[r2SCAN] tetragonal AlCoRh2 in No. 123: ħω_p (intraband, unscreened) = 4.79 eV, smallest principal Drude plasma energy ħω_p = 4.03 eV, lowest volume plasmon energy Ep = 18.35 eV, percentage of solar radiation absorbed by an opaque slab = 41 %, T_lum (film thickness 10 nm) = 19 %, width of the photon-energy range with hyperbolic dispersion = 0.00 eV
[r2SCAN] monoclinic AlPt2Y2 in No. 15: ħω_p (intraband, unscreened) = 3.15 eV, smallest principal Drude plasma energy ħω_p = 2.49 eV, lowest volume plasmon energy Ep = 12.94 eV, plasmonic quality factor −ε1/ε2 at 633 nm = 0.34, percentage of solar radiation absorbed by an opaque slab = 41 %, T_lum (film thickness 10 nm) = 33 %
[r2SCAN] rhombohedral AuCuSbTe in No. 166: ħω_p (intraband, unscreened) = 4.50 eV, smallest principal Drude plasma energy ħω_p = 4.22 eV, lowest volume plasmon energy Ep = 3.06 eV, transparency bandwidth above the plasmon resonance = 0.00 eV, plasmonic quality factor −ε1/ε2 at 633 nm = 0.94, percentage of solar radiation absorbed by an opaque slab = 32 %
[r2SCAN] tetragonal Ga2Rh3W in No. 123: ħω_p (intraband, unscreened) = 4.93 eV, smallest principal Drude plasma energy ħω_p = 4.79 eV, lowest volume plasmon energy Ep = 16.32 eV, plasmonic quality factor −ε1/ε2 at 633 nm = 0.10, percentage of solar radiation absorbed by an opaque slab = 41 %, T_lum (film thickness 10 nm) = 21 %
[r2SCAN] orthorhombic Ag4FSe2 in No. 63: ħω_p (intraband, unscreened) = 3.01 eV, smallest principal Drude plasma energy ħω_p = 0.62 eV, interband transition threshold = 0.41 eV, percentage of solar radiation absorbed by an opaque slab = 63 %, T_lum (film thickness 10 nm) = 71 %, width of the photon-energy range with hyperbolic dispersion = 0.93 eV
[r2SCAN] tetragonal AuPd5Te in No. 123: ħω_p (intraband, unscreened) = 4.95 eV, smallest principal Drude plasma energy ħω_p = 4.58 eV, lowest volume plasmon energy Ep = 22.16 eV, plasmonic quality factor −ε1/ε2 at 633 nm = 0.38, percentage of solar radiation absorbed by an opaque slab = 35 %, T_lum (film thickness 10 nm) = 24 %
[r2SCAN] orthorhombic GeMg5Pt6 in No. 65: ħω_p (intraband, unscreened) = 6.10 eV, smallest principal Drude plasma energy ħω_p = 5.12 eV, lowest volume plasmon energy Ep = 17.69 eV, plasmonic quality factor −ε1/ε2 at 633 nm = 0.39, percentage of solar radiation absorbed by an opaque slab = 35 %, T_lum (film thickness 10 nm) = 29 %
[r2SCAN] Hf6RhSe2 in P-62m: ħω_p (intraband, unscreened) = 3.58 eV, smallest principal Drude plasma energy ħω_p = 1.72 eV, lowest volume plasmon energy Ep = 19.75 eV, plasmonic quality factor −ε1/ε2 at 633 nm = 0.16, percentage of solar radiation absorbed by an opaque slab = 41 %, T_lum (film thickness 10 nm) = 20 %
[r2SCAN] CuAg3Zn4 in P4/mmm: ħω_p (intraband, unscreened) = 8.97 eV, smallest principal Drude plasma energy ħω_p = 8.51 eV, lowest volume plasmon energy Ep = 10.63 eV, plasmonic quality factor −ε1/ε2 at 633 nm = 2.0, percentage of solar radiation absorbed by an opaque slab = 18 %, T_lum (film thickness 10 nm) = 39 %
[r2SCAN] tetragonal As2CaNiRh in No. 129: ħω_p (intraband, unscreened) = 3.80 eV, smallest principal Drude plasma energy ħω_p = 2.74 eV, lowest volume plasmon energy Ep = 17.92 eV, plasmonic quality factor −ε1/ε2 at 633 nm = 0.05, percentage of solar radiation absorbed by an opaque slab = 44 %, T_lum (film thickness 10 nm) = 32 %
[r2SCAN] monoclinic Al2Au6Pd in No. 12: ħω_p (intraband, unscreened) = 6.28 eV, smallest principal Drude plasma energy ħω_p = 5.65 eV, plasmonic quality factor −ε1/ε2 at 633 nm = 0.94, percentage of solar radiation absorbed by an opaque slab = 27 %, T_lum (film thickness 10 nm) = 34 %, width of the photon-energy range with hyperbolic dispersion = 0.00 eV
[r2SCAN] YSc4Rh5 in P4/mmm: ħω_p (intraband, unscreened) = 4.54 eV, smallest principal Drude plasma energy ħω_p = 4.45 eV, lowest volume plasmon energy Ep = 10.97 eV, plasmonic quality factor −ε1/ε2 at 633 nm = 0.42, percentage of solar radiation absorbed by an opaque slab = 41 %, T_lum (film thickness 10 nm) = 44 %
[r2SCAN] ScMgPd in Cmcm: ħω_p (intraband, unscreened) = 4.54 eV, smallest principal Drude plasma energy ħω_p = 4.06 eV, lowest volume plasmon energy Ep = 11.99 eV, plasmonic quality factor −ε1/ε2 at 633 nm = 0.37, percentage of solar radiation absorbed by an opaque slab = 39 %, T_lum (film thickness 10 nm) = 38 %
[r2SCAN] tetragonal AuBa4Ir in No. 140: ħω_p (intraband, unscreened) = 2.32 eV, lowest volume plasmon energy Ep = 8.54 eV, plasmonic quality factor −ε1/ε2 at 633 nm = 0.03, percentage of solar radiation absorbed by an opaque slab = 51 %, T_lum (film thickness 10 nm) = 51 %, width of the photon-energy range with hyperbolic dispersion = 0.00 eV
[r2SCAN] orthorhombic DyGe2Ir in No. 71: ħω_p (intraband, unscreened) = 3.29 eV, smallest principal Drude plasma energy ħω_p = 2.32 eV, lowest volume plasmon energy Ep = 17.79 eV, percentage of solar radiation absorbed by an opaque slab = 51 %, T_lum (film thickness 10 nm) = 30 %, width of the photon-energy range with hyperbolic dispersion = 0.00 eV
[r2SCAN] monoclinic CCoSc in No. 12: ħω_p (intraband, unscreened) = 3.32 eV, smallest principal Drude plasma energy ħω_p = 2.26 eV, lowest volume plasmon energy Ep = 10.64 eV, percentage of solar radiation absorbed by an opaque slab = 47 %, T_lum (film thickness 10 nm) = 25 %, width of the photon-energy range with hyperbolic dispersion = 0.00 eV
[r2SCAN] hexagonal Al3IrLa3Sn2 in No. 189: ħω_p (intraband, unscreened) = 2.56 eV, smallest principal Drude plasma energy ħω_p = 2.40 eV, lowest volume plasmon energy Ep = 13.42 eV, percentage of solar radiation absorbed by an opaque slab = 50 %, T_lum (film thickness 10 nm) = 21 %, width of the photon-energy range with hyperbolic dispersion = 0.00 eV
[r2SCAN] cubic AlNSc3 in No. 221: ħω_p (intraband, unscreened) = 3.10 eV, lowest volume plasmon energy Ep = 0.70 eV, interband transition threshold = 1.02 eV, transparency bandwidth above the plasmon resonance = 0.33 eV, percentage of solar radiation absorbed by an opaque slab = 53 %, T_lum (film thickness 10 nm) = 19 %
[r2SCAN] YNiAl5 in P4/mmm: ħω_p (intraband, unscreened) = 5.13 eV, smallest principal Drude plasma energy ħω_p = 3.53 eV, lowest volume plasmon energy Ep = 15.70 eV, percentage of solar radiation absorbed by an opaque slab = 43 %, T_lum (film thickness 10 nm) = 18 %, width of the photon-energy range with hyperbolic dispersion = 0.00 eV
[r2SCAN] rhombohedral NiRh2Y in No. 166: ħω_p (intraband, unscreened) = 3.31 eV, smallest principal Drude plasma energy ħω_p = 2.93 eV, lowest volume plasmon energy Ep = 9.66 eV, plasmonic quality factor −ε1/ε2 at 633 nm = 0.55, percentage of solar radiation absorbed by an opaque slab = 32 %, T_lum (film thickness 10 nm) = 20 %
[r2SCAN] orthorhombic Cu4Si2Sr in No. 65: ħω_p (intraband, unscreened) = 6.29 eV, smallest principal Drude plasma energy ħω_p = 5.92 eV, lowest volume plasmon energy Ep = 14.44 eV, plasmonic quality factor −ε1/ε2 at 633 nm = 0.43, percentage of solar radiation absorbed by an opaque slab = 38 %, T_lum (film thickness 10 nm) = 41 %
[r2SCAN] tetragonal Cu4PdPt4 in No. 139: ħω_p (intraband, unscreened) = 5.54 eV, smallest principal Drude plasma energy ħω_p = 5.29 eV, plasmonic quality factor −ε1/ε2 at 633 nm = 0.87, percentage of solar radiation absorbed by an opaque slab = 29 %, T_lum (film thickness 10 nm) = 26 %, width of the photon-energy range with hyperbolic dispersion = 0.00 eV
[r2SCAN] monoclinic Al2PdPt in No. 4: ħω_p (intraband, unscreened) = 3.32 eV, smallest principal Drude plasma energy ħω_p = 3.11 eV, lowest volume plasmon energy Ep = 19.48 eV, plasmonic quality factor −ε1/ε2 at 633 nm = 0.10, percentage of solar radiation absorbed by an opaque slab = 46 %, T_lum (film thickness 10 nm) = 30 %
[r2SCAN] monoclinic Ca8CuMg2 in No. 12: ħω_p (intraband, unscreened) = 3.22 eV, smallest principal Drude plasma energy ħω_p = 3.12 eV, lowest volume plasmon energy Ep = 9.23 eV, plasmonic quality factor −ε1/ε2 at 633 nm = 1.5, percentage of solar radiation absorbed by an opaque slab = 28 %, T_lum (film thickness 10 nm) = 59 %